Simulation summary

Task: estimate the r2SCAN+rVV10 result for SnZnCs2Te4 (space group No. 15).
Answer: density 4.89 g/cm³, energy above competing phases -8 meV/atom and cohesive energy 2.89 eV/atom

Task: estimate the r2SCAN+rVV10 result for amorphous Al92Si8 oxide (remark: a learned potential made the glass).
Answer: density 3.19 g/cm³

Task: estimate the r2SCAN+rVV10 result for C10H18N2O3 (space group P21).
Answer: density 1.33 g/cm³

Task: estimate the r2SCAN result for Cs3KLi2(PO4)2 (space group P-4).
Answer: density 4.18 g/cm³, energy above competing phases 35 meV/atom and cohesive energy 4.64 eV/atom

Q: What does r2SCAN+rVV10 give for non-crystalline 60SiO2–40MgO (mol%) (remark: a learned potential made the glass)?
A: The density is 2.66 g/cm³.

Q: What does r2SCAN give for GaIn2AgF6 (space group No. 164)?
A: The density is 4.786 g/cm³, the mean distance to the nearest neighbour is 2.127 Å, the lattice constant a is 5.876 Å, the lattice constant c is 6.048 Å and the mean distance from the In site to its 9 nearest neighbours is 2.880 Å.

Task: estimate the r2SCAN result for MnN (space group No. 225) (non-spin-polarized).
Answer: density 7.23 g/cm³, cohesive energy 3.85 eV/atom and states at Fermi level 1.357 per eV per atom

Task: estimate the r2SCAN+U+rVV10 result for V6O5F19 (space group No. 1).
Answer: density 3.35 g/cm³

Q: What does r2SCAN give for Ag2SrSiS4 (space group No. 23)?
A: The density is 4.34 g/cm³, the energy above competing phases is -15 meV/atom and the cohesive energy is 4.02 eV/atom.
In the lab, Ag2SrSiS4 (tetragonal, I-42m) shows a density of 4.379 g/cm³ (X-ray density).

Q: What does r2SCAN give for Cu3Ir (space group No. 193)?
A: The density is 12.86 g/cm³, the energy above competing phases is 107 meV/atom, the cohesive energy is 4.59 eV/atom and the states at Fermi level is 0.62 per eV per atom.

Q: What does r2SCAN give for double perovskite ReMnCa2O6?
A: The density is 5.93 g/cm³, the energy above competing phases is 5 meV/atom and the cohesive energy is 5.71 eV/atom.

Task: estimate the r2SCAN result for Al4GeC2 (space group Pnma).
Answer: density 3.21 g/cm³, energy above competing phases 42 meV/atom and cohesive energy 4.89 eV/atom